Calculations on TlNiCrCl6 in P312, trigonal with r²SCAN+U+rVV10 yield an energy above hull of 42 meV/atom, a density of 3.78 g/cm³ and a formation energy with spin-orbit coupling of -1.196 eV/atom. Calculations on Ca2InAlF8 in P2/m, monoclinic with r2SCAN yield an energy above hull of 118 meV/atom, a cohesive energy of 5.04 eV/atom and a density of 3.48 g/cm³. Experiment gives Er2O2S (P-3m1) a density of 8.16 g/cm³ (X-ray). Calculations on erbium oxysulphide in P-3m1, trigonal with r2SCAN (remark: 4f levels left out) yield an energy above hull of 0.0 meV/atom and a density of 8.38 g/cm³. With r²SCAN+U, we obtain for GeVF4 in Pmn21, orthorhombic an energy above hull of 236 meV/atom and a density of 4.00 g/cm³. With r²SCAN+rVV10, we obtain for FrPbI2Br in P4/mmm, tetragonal an energy above hull of 37 meV/atom, a density of 5.45 g/cm³ and a formation energy with spin-orbit coupling of -1.176 eV/atom. With r2SCAN, we obtain for Li3Pa3HfSe8 in R-3m, rhombohedral an energy above hull of 34 meV/atom, a cohesive energy of 4.88 eV/atom, a density of 6.87 g/cm³ and a formation energy with spin-orbit coupling of -1.513 eV/atom. Calculations on Ba2PuO2(AsO4)2 in C2/m with r²SCAN+U yield an energy above hull of 0.0 meV/atom and a density of 5.50 g/cm³. Calculations on C4H9FNO3P in P212121, orthorhombic with r²SCAN+rVV10 yield an energy above hull of 175 meV/atom, a cohesive energy of 4.39 eV/atom and a density of 1.79 g/cm³. Calculations on cadmium pyrovanadate in P-1, triclinic with r2SCAN yield an energy above hull of 6 meV/atom, a cohesive energy of 5.02 eV/atom and a density of 5.17 g/cm³. Calculations on CrNb3Se6 in P1, triclinic with r2SCAN yield an energy above hull of 80 meV/atom, a cohesive energy of 4.74 eV/atom and a density of 6.35 g/cm³. With r²SCAN+rVV10, we obtain for PbCd2Br6 in C2/m, monoclinic an energy above hull of 26 meV/atom, a cohesive energy of 2.65 eV/atom, a density of 5.42 g/cm³ and a formation energy with spin-orbit coupling of -0.991 eV/atom. With r²SCAN+U, we obtain for (H3O)K2UO2(C2O4)2(HSeO3)·H2O in P-1, triclinic an energy above hull of 99 meV/atom and a density of 3.02 g/cm³. With r²SCAN+rVV10, we obtain for CsPuCl4 in P21/c, monoclinic an energy above hull of 50 meV/atom, a cohesive energy of 4.05 eV/atom, a density of 4.31 g/cm³ and a formation energy with spin-orbit coupling of -2.413 eV/atom. With r2SCAN, we obtain for Na3ZnH5 in I4/mcm, tetragonal an energy above hull of 8 meV/atom, a cohesive energy of 2.06 eV/atom and a density of 2.10 g/cm³. Calculations on Ag2GaAlO4 in P-3m1, trigonal with r2SCAN yield an energy above hull of 8 meV/atom, a cohesive energy of 4.74 eV/atom and a density of 6.80 g/cm³. With r²SCAN+U, we obtain for LiSrCrF6 in P312, trigonal an energy above hull of 0.0 meV/atom and a density of 3.60 g/cm³. With r²SCAN+rVV10, we obtain for NaNpBr4 in Imma an energy above hull of 80 meV/atom, a cohesive energy of 3.82 eV/atom, a density of 4.67 g/cm³ and a formation energy with spin-orbit coupling of -1.779 eV/atom. Calculations on AgScZrS4 in Imma, orthorhombic with r2SCAN yield an energy above hull of 0.0 meV/atom, a cohesive energy of 5.11 eV/atom and a density of 4.00 g/cm³. With r²SCAN+rVV10, we obtain for Rb3Tb3ZrS8 in R-3m, rhombohedral (remark: 4f levels left out) an energy above hull of 2 meV/atom and a density of 4.26 g/cm³. Calculations on In5AtBr4 in C2/m, monoclinic with r²SCAN+rVV10 yield an energy above hull of 60 meV/atom, a density of 5.42 g/cm³ and a formation energy with spin-orbit coupling of -0.587 eV/atom. Calculations on Ca3Cr2Si4O14 in C2/c, monoclinic with r²SCAN+U yield an energy above hull of 57 meV/atom and a density of 3.50 g/cm³. Experimentally, YAlO3 (Pnma) has a density of 5.37 g/cm³ (298 K, Ce-activated). With r2SCAN, we obtain for yttrium monoaluminate in Cmcm, orthorhombic an energy above hull of 76 meV/atom, a cohesive energy of 6.81 eV/atom and a density of 4.25 g/cm³. With r2SCAN, we obtain for La13Gd3O24 in P1 an energy above hull of 10 meV/atom, a cohesive energy of 6.96 eV/atom and a density of 6.18 g/cm³. Calculations on La3BiSn4O14 in R-3m, rhombohedral with r2SCAN yield an energy above hull of 2 meV/atom, a cohesive energy of 5.56 eV/atom, a density of 7.18 g/cm³ and a formation energy with spin-orbit coupling of -2.489 eV/atom.